Compound & Symmetry & Functional & Result \\
\hline
O6 P1 Pb1 V1 & P2_1/c & DFT-r2SCAN & electron density-of-states effective mass 22 mₑ; Nc at 300 K 2.5e+21 cm^-3; E_CB2 − E_CB1 0.00 eV; effective mass of holes 2.5 mₑ; DOS effective mass m*_DOS (holes) 3.7 mₑ; valence band effective density of states Nv at 300 K 1.8e+20 cm^-3 \\
I6 O18 Pt1 Rb2 & R-3 & DFT-r2SCAN & electron density-of-states effective mass 21 mₑ; Nc at 300 K 2.5e+21 cm^-3; E_CB2 − E_CB1 0.00 eV; effective mass of holes 7.1 mₑ; DOS effective mass m*_DOS (holes) 14 mₑ; valence band effective density of states Nv at 300 K 1.3e+21 cm^-3 \\
Li1 Na1 S2 Zn1 & P3m1 & DFT-r2SCAN & electron density-of-states effective mass 0.25 mₑ; Nc at 300 K 3.1e+18 cm^-3; E_CB2 − E_CB1 3.00 eV; effective mass of holes 1.7 mₑ; DOS effective mass m*_DOS (holes) 3.2 mₑ; valence band effective density of states Nv at 300 K 1.5e+20 cm^-3 \\
H6 Ir1 Li1 Sr1 & F-43m & DFT-r2SCAN & electron density-of-states effective mass 1.1 mₑ; Nc at 300 K 2.9e+19 cm^-3; E_CB2 − E_CB1 3.03 eV; effective mass of holes 18 mₑ; DOS effective mass m*_DOS (holes) 47 mₑ; valence band effective density of states Nv at 300 K 8.2e+21 cm^-3 \\
C14H13NO2 & P-1 & r2SCAN+rVV10 & electron density-of-states effective mass 5.3 mₑ; Nc at 300 K 3e+20 cm^-3; E_CB2 − E_CB1 0.35 eV; effective mass of holes 5.6 mₑ; DOS effective mass m*_DOS (holes) 9.4 mₑ; valence band effective density of states Nv at 300 K 7.2e+20 cm^-3 \\
Li4 Se8 Sn3 & R-3m & DFT-r2SCAN & electron density-of-states effective mass 0.78 mₑ; Nc at 300 K 1.7e+19 cm^-3; E_CB2 − E_CB1 0.00 eV; effective mass of holes 1.2 mₑ; DOS effective mass m*_DOS (holes) 6.2 mₑ; valence band effective density of states Nv at 300 K 3.9e+20 cm^-3 \\
BaCrF4 & C2/m & r2SCAN+U & electron density-of-states effective mass 0.44 mₑ; Nc at 300 K 7.3e+18 cm^-3; ΔE to next CB (same spin) 1.53 eV; absolute energy difference between the majority- and minority-spin conduction band edges 0.30 eV; effective mass of holes 11 mₑ; DOS effective mass m*_DOS (holes) 6.5 mₑ \\
SrB2S4 & I4/m & DFT-r2SCAN & electron density-of-states effective mass 0.77 mₑ; Nc at 300 K 1.7e+19 cm^-3; E_CB2 − E_CB1 0.22 eV; effective mass of holes 1.1 mₑ; DOS effective mass m*_DOS (holes) 2.9 mₑ; valence band effective density of states Nv at 300 K 1.2e+20 cm^-3 \\